Simulation summary

Calculations on C<sub>14</sub>H<sub>8</sub>BrFe<sub>2</sub>NO<sub>6</sub>S<sub>2</sub> (P-1) with r²SCAN+rVV10 yield an E_above_hull of 312 meV/atom, a cohesive energy of 5.19 eV atom⁻¹ and a D<sub>calc</sub> of 2.11 g/cm³. With r²SCAN+U, we obtain for chromium niobium vanadium oxide (CrNbVO<sub>6</sub>) (P4<sub>2</sub>nm) an E_above_hull of 9 meV/atom and a D<sub>calc</sub> of 5.13 g/cm³. With r2SCAN, we obtain for GeO<sub>2</sub> (Ima2) an E_above_hull of 96 meV/atom, a cohesive energy of 4.91 eV atom⁻¹ and a D<sub>calc</sub> of 3.01 g/cm³. As measured, GeO2 (phase not stated) has a cohesive energy of 340.9 kcal/mol, or 4.928 eV per atom and a density of 4.228 g/cm³ (298 K). With r²SCAN+U, we obtain for Ba2MnO4 (Pnma) an E_above_hull of 89 meV/atom and a D<sub>calc</sub> of 5.62 g/cm³. Calculations on C<sub>10</sub>H<sub>9</sub>NO<sub>6</sub>Zn (P-1) with r²SCAN+rVV10 yield an E_above_hull of 145 meV/atom, a cohesive energy of 5.08 eV atom⁻¹ and a D<sub>calc</sub> of 1.98 g/cm³. Calculations on nickel indium sulfide (NiIn<sub>10</sub>S<sub>10</sub>) (Pbam) with r2SCAN yield an E_above_hull of 55 meV/atom, a cohesive energy of 3.40 eV atom⁻¹ and a D<sub>calc</sub> of 5.08 g/cm³. With r²SCAN+rVV10, we obtain for Pb3CdSe4 (R-3m) an E_above_hull of 24 meV/atom, a cohesive energy of 3.34 eV atom⁻¹, a D<sub>calc</sub> of 8.00 g/cm³ and a formation energy E<sub>f</sub> calculated with spin–orbit coupling (SOC) of -0.580 eV atom⁻¹. Calculations on C12H12N2O4 (Cc) with r²SCAN+rVV10 yield an E_above_hull of 196 meV/atom, a cohesive energy of 5.03 eV atom⁻¹ and a D<sub>calc</sub> of 1.52 g/cm³. Calculations on NaPuAs<sub>2</sub>O<sub>7</sub> (P1) with r2SCAN yield an E_above_hull of 99 meV/atom, a cohesive energy of 4.70 eV atom⁻¹, a D<sub>calc</sub> of 5.16 g/cm³ and a formation energy E<sub>f</sub> calculated with spin–orbit coupling (SOC) of -1.995 eV atom⁻¹. Calculations on C7H13ClOPdS (P-1) with r²SCAN+rVV10 yield an E_above_hull of 133 meV/atom, a cohesive energy of 4.24 eV atom⁻¹ and a D<sub>calc</sub> of 2.12 g/cm³. Calculations on thallium titanium tin chloride (TlTiSnCl<sub>6</sub>) (C2/c) with r²SCAN+U+rVV10 yield an E_above_hull of 44 meV/atom, a D<sub>calc</sub> of 3.71 g/cm³ and a formation energy E<sub>f</sub> calculated with spin–orbit coupling (SOC) of -1.432 eV atom⁻¹. With r2SCAN, we obtain for Ca<sub>3</sub>(AsO<sub>4</sub>)<sub>2</sub> (R-3m) an E_above_hull of 24 meV/atom, a cohesive energy of 5.14 eV atom⁻¹ and a D<sub>calc</sub> of 4.05 g/cm³. As measured, Ca3(AsO4)2 (R3c) has a density of 3.6 g/cm³ (298 K). Calculations on sodium tantalum oxide (NaTaO<sub>2</sub>) (P6<sub>3</sub>/mmc) with r2SCAN yield an E_above_hull of 17 meV/atom, a cohesive energy of 6.12 eV atom⁻¹, a D<sub>calc</sub> of 9.05 g/cm³ and a formation energy E<sub>f</sub> calculated with spin–orbit coupling (SOC) of -2.435 eV atom⁻¹. With r2SCAN, we obtain for ScNbPd2Sn2 (Pmn21) an E_above_hull of 12 meV/atom, a cohesive energy of 4.85 eV atom⁻¹, a D<sub>calc</sub> of 7.89 g/cm³ and a formation energy E<sub>f</sub> calculated with spin–orbit coupling (SOC) of -0.657 eV atom⁻¹. Calculations on CsPaPo3 (Pm-3m) with r²SCAN+rVV10 yield an E_above_hull of 30 meV/atom, a cohesive energy of 3.83 eV atom⁻¹, a D<sub>calc</sub> of 7.41 g/cm³ and a formation energy E<sub>f</sub> calculated with spin–orbit coupling (SOC) of -0.789 eV atom⁻¹. With r2SCAN, we obtain for RbNaPbF6 (P312) an E_above_hull of 20 meV/atom, a cohesive energy of 3.69 eV atom⁻¹, a D<sub>calc</sub> of 4.06 g/cm³ and a formation energy E<sub>f</sub> calculated with spin–orbit coupling (SOC) of -2.555 eV atom⁻¹. With r²SCAN+U, we obtain for CaCrF4 (I4/mcm) an E_above_hull of 0.0 meV/atom and a D<sub>calc</sub> of 3.59 g/cm³. With r²SCAN+rVV10, we obtain for C<sub>10</sub>H<sub>7</sub>F<sub>3</sub>O<sub>3</sub> (P-1) an E_above_hull of 261 meV/atom, a cohesive energy of 5.12 eV atom⁻¹ and a D<sub>calc</sub> of 1.74 g/cm³. Calculations on sodium thallium manganese chloride (NaTlMnCl<sub>4</sub>) (P2<sub>1</sub>/m) with r²SCAN+U+rVV10 yield an E_above_hull of 85 meV/atom, a D<sub>calc</sub> of 3.74 g/cm³ and a formation energy E<sub>f</sub> calculated with spin–orbit coupling (SOC) of -1.542 eV atom⁻¹. With r2SCAN, we obtain for Hf2ZrNi4Bi2Sb2 (I-42m) an E_above_hull of 0.0 meV/atom, a cohesive energy of 4.79 eV atom⁻¹, a D<sub>calc</sub> of 9.87 g/cm³ and a formation energy E<sub>f</sub> calculated with spin–orbit coupling (SOC) of -0.528 eV atom⁻¹. Calculations on Cs2UHfS6 (R-3m) with r²SCAN+rVV10 yield an E_above_hull of 12 meV/atom, a cohesive energy of 4.89 eV atom⁻¹, a D<sub>calc</sub> of 5.15 g/cm³ and a formation energy E<sub>f</sub> calculated with spin–orbit coupling (SOC) of -1.638 eV atom⁻¹. Calculations on RaSi<sub>7</sub>N<sub>10</sub> (Pc) with r2SCAN yield an E_above_hull of 0.0 meV/atom, a cohesive energy of 5.89 eV atom⁻¹, a D<sub>calc</sub> of 4.35 g/cm³ and a formation energy E<sub>f</sub> calculated with spin–orbit coupling (SOC) of -1.335 eV atom⁻¹. Calculations on barium gallium chromium oxide (BaGa<sub>3</sub>Cr<sub>9</sub>O<sub>19</sub>) (P6<sub>3</sub>mc) with r²SCAN+U yield an E_above_hull of 0.0 meV/atom and a D<sub>calc</sub> of 5.54 g/cm³. With r²SCAN+rVV10, we obtain for Mn2TeS6 (C2/m) an E_above_hull of 64 meV/atom, a cohesive energy of 3.57 eV atom⁻¹, a D<sub>calc</sub> of 3.84 g/cm³ and a formation energy E<sub>f</sub> calculated with spin–orbit coupling (SOC) of -0.465 eV atom⁻¹. Calculations on rubidium sodium molybdenum fluoride (RbNa<sub>2</sub>MoF<sub>6</sub>) (Pnnm) with r²SCAN+U yield an E_above_hull of 52 meV/atom and a D<sub>calc</sub> of 3.60 g/cm³. Calculations on PdAs<sub>2</sub>F<sub>8</sub> (C2/m) with r²SCAN+rVV10 yield an E_above_hull of 132 meV/atom, a cohesive energy of 3.56 eV atom⁻¹ and a D<sub>calc</sub> of 4.08 g/cm³. Calculations on PbCuScSeS<sub>2</sub> (Cmcm) with r2SCAN yield an E_above_hull of 64 meV/atom, a cohesive energy of 4.35 eV atom⁻¹, a D<sub>calc</sub> of 6.00 g/cm³ and a formation energy E<sub>f</sub> calculated with spin–orbit coupling (SOC) of -1.113 eV atom⁻¹. With r²SCAN+rVV10, we obtain for chalcopyrite LiGaTe2 (I-42d) an E_above_hull of 0.0 meV/atom, a cohesive energy of 3.13 eV atom⁻¹, a D<sub>calc</sub> of 4.67 g/cm³ and a formation energy E<sub>f</sub> calculated with spin–orbit coupling (SOC) of -0.709 eV atom⁻¹. With r²SCAN+rVV10, we obtain for AcSbS<sub>3</sub> (P2<sub>1</sub>/m) an E_above_hull of 0.0 meV/atom, a cohesive energy of 4.63 eV atom⁻¹, a D<sub>calc</sub> of 5.72 g/cm³ and a formation energy E<sub>f</sub> calculated with spin–orbit coupling (SOC) of -1.452 eV atom⁻¹. Calculations on Rb2PoSe4 (C2/m) with r²SCAN+rVV10 yield an E_above_hull of 0.0 meV/atom, a cohesive energy of 2.90 eV atom⁻¹, a D<sub>calc</sub> of 5.08 g/cm³ and a formation energy E<sub>f</sub> calculated with spin–orbit coupling (SOC) of -0.764 eV atom⁻¹. With r2SCAN, we obtain for K2Ag2US4 (C2/m) an E_above_hull of 0.0 meV/atom, a cohesive energy of 3.99 eV atom⁻¹, a D<sub>calc</sub> of 5.02 g/cm³ and a formation energy E<sub>f</sub> calculated with spin–orbit coupling (SOC) of -1.241 eV atom⁻¹. Calculations on strontium scandium uranium oxide (Sr<sub>2</sub>ScUO<sub>6</sub>) (P2<sub>1</sub>/c) with r²SCAN+U yield an E_above_hull of 0.0 meV/atom and a D<sub>calc</sub> of 6.41 g/cm³.